Calculated properties

Task: estimate the PET-OMAD-S (machine-learned potential) result for orthorhombic Sn$_{2}$GePb$_{5}$ in Pmm2, #25.
Answer: unit cell volume 296.6 Å³ and number of formula units Z 1

Q: What does PBE give for Al2GaP3 in Imm2?
A: The unit cell volume is 251.5 Å³, the number of atoms in the cell is 12 and the volume per atom is 20.96 Å³.

Task: estimate the r2SCAN+rVV10 result for rhombohedral SnSb$_{2}$Te$_{4}$ in R-3m, #166.
Answer: unit cell volume (hexagonal axes, Z = 6) 1364 Å³

Task: estimate the r2SCAN result for triclinic Li$_{8}$Sr$_{8}$Mg$_{2}$Ga$_{8}$Al$_{13}$SiN$_{31}$ in P1, #1.
Answer: unit cell volume 850.6 Å³ and number of atoms in the cell 71

Q: What does SevenNet-0 (machine-learned potential) give for cubic ZrMnCoAl in F-43m, #216?
A: The unit cell volume (16 atoms) is 229.3 Å³.

Q: What does r2SCAN+rVV10 give for monoclinic NdYBr$_{3}$ in C2/m, #12?
A: The unit cell volume (20 atoms) is 617.2 Å³.

Q: What does r2SCAN give for LaRu2Zn3 in P6/mmm?
A: The unit cell volume is 102.7 Å³, the number of atoms in the cell is 6 and the volume per atom is 17.11 Å³.

Q: What does r2SCAN give for Au4InSn in R3?
A: The unit cell volume (hexagonal axes) is 361.0 Å³ and the number of atoms in the cell is 18.

Q: What does PBEsol+D3(BJ) give for monoclinic C$_{7}$H$_{3}$F$_{2}$Sb in P2$_{1}$/m, #11?
A: The unit cell volume is 323.0 Å³ and the number of formula units Z is 2.

Task: estimate the PBEsol result for 2H delafossite CuAlO$_{2}$.
Answer: unit cell volume (8 atoms) 79.42 Å³

Q: What does PET-OMat-S (machine-learned potential) give for rhombohedral ordered InP$_{0.5}$Sb$_{0.5}$ in R3m, #160?
A: The unit cell volume (hexagonal axes) is 376.3 Å³ and the number of atoms in the cell is 12.

Q: What does PBEsol give for NaAgTe in P4/nmm?
A: The unit cell volume is 148.6 Å³ and the number of formula units Z is 2.

Task: estimate the r2SCAN result for orthorhombic TiW$_{2}$Tc in Pmma, #51.
Answer: unit cell volume 123.4 Å³ and number of atoms in the cell 8

Task: estimate the PET-OMat-S (machine-learned potential) result for Sr2NiReO6 in Fm-3m.
Answer: unit cell volume 504.7 Å³ and number of atoms in the cell 40

Task: estimate the r2SCAN+U result for monoclinic Cr$_{12}$O$_{17}$S in C2, #5.
Answer: unit cell volume 604.2 Å³ and number of formula units Z 2

Task: estimate the r2SCAN+rVV10 result for monoclinic Cu$_{2}$HgSnSe$_{2}$S$_{2}$ in C2, #5.
Answer: unit cell volume 361.6 Å³ and number of atoms in the cell 16

Task: estimate the PBE result for monoclinic Sr$_{2}$PbSnO$_{6}$ in C2/m, #12.
Answer: unit cell volume 292.7 Å³ and number of atoms in the cell 20

Task: estimate the r2SCAN result for rhombohedral RuRhPd$_{2}$ in R3m, #160.
Answer: unit cell volume (hexagonal axes, 12 atoms) 171.2 Å³

Q: What does PBE give for Ge?
A: The unit cell volume is 192.5 Å³ and the number of atoms in the cell is 8.

Q: What does r2SCAN give for rhombohedral YNaOS in R-3m, #166?
A: The unit cell volume (hexagonal axes) is 432.3 Å³ and the number of formula units Z is 6.

Q: What does GFN1-xTB (tight binding) give for rhombohedral AlB$_{5}$N$_{6}$ in R32, #155?
A: The unit cell volume (hexagonal axes) is 368.9 Å³ and the number of formula units Z is 3.

Q: What does PBEsol give for Mg2GeO4 in P-3m1?
A: The unit cell volume is 154.1 Å³ and the number of atoms in the cell is 14.

Q: What does r2SCAN give for Ca2NbPt3Ge4 in P-4m2?
A: The unit cell volume is 191.4 Å³, the number of formula units Z is 1 and the volume per atom is 19.14 Å³.

Task: estimate the MS2 result for Mg3Rh2CuIn3 in P-62m.
Answer: unit cell volume (Z = 1) 155.4 Å³

Q: What does r2SCAN+D4 give for CdBiO2Cl in P21/m?
A: The unit cell volume (10 atoms) is 186.8 Å³ and the volume per atom is 18.68 Å³.

Q: What does r2SCAN give for Cd4S3Se in Pm?
A: The unit cell volume (16 atoms) is 419.2 Å³.

Q: What does r2SCAN give for orthorhombic Zn$_{2}$SiO$_{4}$ in Pbam, #55?
A: The unit cell volume is 127.3 Å³ and the number of formula units Z is 2.

Task: estimate the r2SCAN result for Ag2BiCu4O8 in C2/m.
Answer: unit cell volume 433.8 Å³ and number of atoms in the cell 30

Task: estimate the r2SCAN result for Co3Al in Fm-3m.
Answer: unit cell volume (Z = 4) 181.0 Å³ and volume per atom 11.31 Å³

Task: estimate the r2SCAN result for La2Pd6SiB in R-3m.
Answer: unit cell volume (hexagonal axes, Z = 3) 542.7 Å³ and volume per atom 18.09 Å³

Q: What does r2SCAN give for rhombohedral ZnTe in R3m, #160?
A: The unit cell volume (hexagonal axes, Z = 15) is 857.8 Å³.

Q: What does r2SCAN give for trigonal VMoN$_{2}$ in P-3m1, #164?
A: The unit cell volume (4 atoms) is 37.26 Å³.